We ran DFT-r2SCAN on TaNpNaO₆ [P3̄1c, #163] and found that its site moments (Np) is 1.02 μB and its site moments (O) is -0.04 μB.

We ran r2SCAN+U on Mn₅OF₁₁ [P1, #1] and found that its elastic constant (C44) is 29.3 GPa, its elastic constant (C55) is 24.8 GPa, its elastic constant (C66) is 28.8 GPa, its elastic constant (C14) is -7.6 GPa, its elastic constant (C15) is -2.5 GPa and its elastic constant (C16) is 2.6 GPa.

We ran SevenNet-0 (machine-learned potential) on CrCsTe₂ [R3̄m, #166] and found that its lowest optical phonon at the zone centre (negative if imaginary) is 37.79 cm⁻¹.

We ran r2SCAN+rVV10 on NpLiRb₂S₄ [P2/m, #10] and found that its hole mass (along b) is 1.0 m_e.

We ran r2SCAN+rVV10 shifted to the HSE06 gap on CsBeScSe3 [Cmcm] and found that its calculated onset above band gap is 0.07 eV, its onset of direct absorption at 10 per μm is 3.14 eV, its direct absorption at 589 nm is 0.00 per μm and its efficiency of an ideal solar cell 0.5 μm thick by direct absorption is 10.3 %.

We ran HSE06 with spin–orbit coupling on holes in phosphorus dioxide fluoride [P2₁2₁2₁, #19] and found that its Seebeck coefficient at 600 K (doping 1e+18 per cm³) is 840 μV/K, its Seebeck coefficient at 600 K (doping 1e+19 per cm³) is 642 μV/K, its Seebeck coefficient at 600 K (doping 1e+20 per cm³) is 444 μV/K and its Seebeck coefficient at 600 K (doping 1e+21 per cm³) is 247 μV/K.

When InGaSb₂(112) [zincblende (110)] on ZrSiO₄(110) is calculated with r2SCAN+rVV10, the work of separation is 0.426 J/m², the shortest distance across is 2.06 Å and the interface dipole is 0.0223 eV.

When Ga4GeSb2Se [I-42m] is calculated with r2SCAN with spin–orbit coupling (remark: The undoped crystal's own electrons and holes change the coefficient by 10 μV/K or more up to 10¹⁹ per cm³ at 600 K and up to 10¹⁹ at 900 K, and the second set's often at heavier doping and lower temperature too. Those values, of which some even have their sign reversed, hang on the gap, and on giving electrons and holes the same relaxation time. r2SCAN usually makes a gap too narrow. HSE06 gives these bands a gap of 0.58 eV), the undoped Seebeck coefficient (a, 300 K) is -285 μV/K, the undoped Seebeck coefficient (a, 600 K) is -170 μV/K, the undoped Seebeck coefficient (a, 900 K) is -124 μV/K, the undoped Seebeck coefficient (c, 300 K) is -314 μV/K, the undoped Seebeck coefficient (c, 600 K) is -175 μV/K and the undoped Seebeck coefficient (c, 900 K) is -123 μV/K.